DFT results

Compound	Symmetry	Functional	Volume [A^3/atom]
Zr-Mo-Pd compound Zr2MoPd	P4/mmm, No. 123	r2SCAN	18.5
LaYSbSe	P2/m, No. 10	PET-OMat-S (machine-learned potential)	29.5